| crystal | symmetry | case | functional | remark | result |
|---|---|---|---|---|---|
| RbLuCuTe₃ | Cmcm | - | r²SCAN+rVV10 | - | wavelength of the reflectance dip 680 nm; reflectance at the dip minimum 12 % |
| RbBe₄P₃ | P4/mmm | - | r²SCAN | - | ΔE_hull 0.0 meV/atom; energy of cohesion 3.73 eV per atom; density ρ 2.73 g cm⁻³ |
| silver tetracyanoborate (AgBC4N4) | P-43m, #215 | Cu-for-B substitution, 1 in 4 | r²SCAN | - | energy of substitution 3.75 eV |
| Cs₄V₂O₃S₄ | Pnma | - | HSE | - | computed minimum direct band gap 2.85 eV; computed SOC-corrected band gap 2.80 eV |
| ceria (CeO2) | Fm-3m | interstitial Al | HSE | - | transition level ε(+3/+2) measured from the VBM 2.90 eV; transition level ε(+3/+2) measured down from the CBM 0.61 eV |
| AgAlS₁.₅Se₀.₅ | I4̄2d | random solid solution | r²SCAN | - | heat of formation -0.86 eV per atom |
| NdAlSi₂ | P3̄m1 | - | HSE12 | - | volume 20.5 Å3/atom |
| HfRhP | Pnma | +1.5% biaxial strain in the (001) plane | HSE | - | E_strained − E_unstrained 8.033 meV/atom; average of the two in-plane principal stresses (tension taken as positive) 5.644 GPa |
| Sr2Ga3Al4Si | P-4m2 | - | r²SCAN | - | small-sphere absorption in water over the 400–700 nm range 9.7 μm²/μm³; small-sphere absorption in water over the 700–1350 nm range 4.9 μm²/μm³ |
| KHgMnBr₅ | C2/c | - | r²SCAN+U+rVV10 | - | V_zz at the K nucleus 1.35 ×10²¹ V/m²; electric field gradient asymmetry η at the potassium nucleus 0.53; K quadrupolar coupling constant C_Q (absolute value) 1.97 MHz; highest pure quadrupole resonance frequency of potassium 1.03 MHz; V_zz at the Mn nucleus -1.13 ×10²¹ V/m²; electric field gradient asymmetry η at the manganese nucleus 0.97 |
| Sr₃CuFe₂O₉ | P3̄m1 | - | r²SCAN+U | - | resistivity–mean free path product along the worst axis 19.7 ×10⁻¹⁶ Ω m²; spin polarisation of the current 66 % |
| SrPd2GeSb | P4/nmm | - | r²SCAN | - | plasma frequency 4.97 eV; v_F,rms 6.43 ×10⁵ m/s; interconnect figure of merit ρλ 13.4 ×10⁻¹⁶ Ω m²; smallest intraband plasma frequency 3.88 eV; ω_p,max 5.44 eV; resistivity scaling figure of merit ρλ for the best axis 11.3 ×10⁻¹⁶ Ω m² |
| Ta₄NbC₄ | I4/m | dilute solid solution of calcium | GGA-PBEsol | - | enthalpy of dissolution per Ca atom 1.42 eV; solution enthalpy ΔH_sol of Ca at the solid solubility limit 1.42 eV; misfit volume of Ca 7.0 Å³ |
| RhIrPt₂ | Pmm2 | - | r²SCAN | - | N(E_F) including spin-orbit coupling 1.27 per eV per atom; E_coh (SOC) 5.48 eV per atom |
| AgBi3O2(PO4)2 | P1 | C on O's site, site 1a at 0.21 0.51 0.73 | r²SCAN with HSE06 band edges | further charges may be stable | number of singly occupied orbitals in the 0 charge state 2; number of singly occupied orbitals in the -1 charge state 1; number of singly occupied orbitals in the -2 charge state 0.00 |
| La₅CuAg₄ | P4/mmm | - | r²SCAN | - | wavelength of the reflectance dip 580 nm; reflectance at the dip minimum 48 % |